Calculated properties

* intermetallic V6MnGa [Pm-3], (111) surface plane, outermost layer a half-occupied layer of Ga, subsurface 3 V: r²SCAN isotropic surface stress f (tensile positive) 1.6 N/m
* In4GaP4Sb [Imm2]: TASK effective mass of electrons 0.10 m_0
* calcium cadmium oxide Ca2CdO3 [P-3m1], (10-10) surface plane, 5.9 Å thick film: r²SCAN surface energy per unit area 1.6 J/m^2
* manganese iron boride MnFe3B4 [C2/m]: HISS calculated bandgap energy 0.0 eV
* LaGe [Pnma]: r²SCAN crystal density 6.51 g/cc, decomposition energy ΔEd (compound minus competing phases) 14 meV/atom, E_coh 4.83 eV per atom, density of states at the Fermi level 0.74 per eV per atom
* GaNi2Al [Fm-3m]: HSE06 (remark: doubtful: it includes the strain energy of another functional's geometry) formation energy -0.6 eV per atom
* intermetallic KNaCd2Bi2 [P4mm]: r²SCAN mean atomic volume 32 Å³ per atom
* Zn2OS [I-42d]: r²SCAN maximum thickness-shear electromechanical coupling coefficient k² 3.5 %, maximum e31,f 0.43 C/m², maximum piezoelectric energy-harvesting figure of merit (FOM) 2.2 GPa
* Cu3Au-type PdCu3, (110) surface plane, outermost layer a half-occupied layer of Cu, subsurface PdCu: r²SCAN surface energy per unit area 1.8 J/m^2
* intermetallic NiPd2Cu2 [C2/m]: r²SCAN 3d-projected electron count per Ni site in the occupied bands 8.8, barycentre of the filled part of the Ni 3d band referenced to the Fermi energy -1.76 eV, 4d-projected electron count per Pd site in the occupied bands 9.4, barycentre of the filled part of the Pd 4d band referenced to the Fermi energy -3.02 eV, 3d-projected electron count per Cu site in the occupied bands 9.8, barycentre of the filled part of the Cu 3d band referenced to the Fermi energy -2.46 eV
* C14H26CdN2O14S2 [P-1]: r2SCAN+rVV10 mean atoms-in-molecules (AIM) basin volume for N 15.1 Å3, mean atoms-in-molecules (AIM) basin volume for H 3.5 Å3, mean atoms-in-molecules (AIM) basin volume for Cd 14.7 Å3, mean atoms-in-molecules (AIM) basin volume for C 10.5 Å3, mean atoms-in-molecules (AIM) basin volume for O 17.8 Å3, mean atoms-in-molecules (AIM) basin volume for S 5.1 Å3
* cobalt indium tin oxide Co2InSnO6 [R3], temperature: 600 K: r2SCAN+U phononic part of the thermal conductivity for heat flow along the crystallographic a axis 6.2 W/m·K, κL along b 6.2 W/m·K, κL along c 5.7 W/m·K
* intermetallic MnRh4Zn3 [Pmmm]: r²SCAN mean net atomic charge of Mn from Bader analysis 0.86 e, mean net atomic charge of Rh from Bader analysis -0.55 e, mean net atomic charge of Zn from Bader analysis 0.45 e
* amorphous In20Ge17Te63: r2SCAN+rVV10 (remark: a learned potential made the glass) mean Born effective charge of germanium 2.15 e, mean Born effective charge of indium 3.00 e, mean Born effective charge of tellurium -1.50 e
* glassy 41.3TiO2·32.8HfO2·20.1ZrO2·5.8Nb2O5: r2SCAN+rVV10 (remark: a learned potential made the glass; this method failed its lab check; its conductivities tend to be low) Allen–Feldman thermal conductivity κAF at T = 600 K 1.11 W/m·K
* intermetallic TaNiRhIr [Pmmm]: r²SCAN shear modulus of elasticity 149 GPa, Young's modulus (Y) 381 GPa, Poisson's ratio 0.28, crystal density 16 g/cc, bulk modulus B 284 GPa, universal anisotropy index A^U 0.38
* C5H6Br2N2 [Cmce]: r2SCAN+rVV10 a-axis hole mass mh,a 1.1 m_0, mh* along b 14 m_0, mh* along c 24 m_0
* BaSrCa2Si2O8 [P-3], (10-11) surface plane: r²SCAN surface energy per unit area 0.9 J/m^2
* AuBGeS4 [I-4]: LDA calculated bandgap energy 1.1 eV
* intermetallic Sc3Ru2Rh [P4/mmm]: r²SCAN ρ × λ (worst axis) 10.4 ×10⁻¹⁶ Ω m²
* Y3Pt2AuIn3 [P-62m]: r²SCAN reflectance dip wavelength 420 nm, reflectance R(λ_dip) 45 %
* PaPuO4 [I41/amd]: r²SCAN effective mass of electrons 3.10 m_0
* Sr2Pt2Ag [C2/c]: r²SCAN ρ × λ (worst axis) 37.5 ×10⁻¹⁶ Ω m²
* intermetallic La6PdGa2 [P-62m]: r²SCAN 400–700 nm absorption cross section per volume of a sphere in water in the small-particle limit 19 μm²/μm³, 700–1350 nm absorption cross section per volume of a sphere in water in the small-particle limit 4.4 μm²/μm³
* magnesium zinc beryllium telluride MgZn2Be2Te5 [P3m1]: r2SCAN+rVV10 net spin moment 0.0 Bohr magnetons per atom
* rhodium platinum arsenide RhPtAs [F-43m]: r²SCAN density of states at the Fermi level with spin-orbit coupling 0.62 per eV per atom
* intermetallic Fe8Pt [I4/mmm], double counting: fixed, kelvin: 600: r2SCAN+DMFT at 600 K with a fixed double counting, paramagnetic DMFT-calculated electronic gap of the paramagnet 0.0 eV
* CsKRb2Mg4Bi4 [I4mm]: PBEsol bulk modulus B0 19 GPa
* Rb3Nb2AsSe11 [Cc]: LAK formation energy -0.9 eV per atom
* lithium yttrium neptunium sulfide LiYNpS4 [Imma]: r2SCAN+rVV10 mean net atomic charge of Li from Bader analysis 0.91 e, mean net atomic charge of Y from Bader analysis 2.03 e, mean net atomic charge of Np from Bader analysis 2.06 e, mean net atomic charge of S from Bader analysis -1.25 e
* zirconium tin fluoride ZrSnF6 [P2/c]: r2SCAN + SOC r²SCAN energy gap with spin-orbit interaction 4.24 eV
* ordered InP0.8Sb0.2 [I-4m2], -1% isotropic strain within the (001) plane: PBEsol (remark: without LO-TO splitting) ω_max(Γ) 320 cm^-1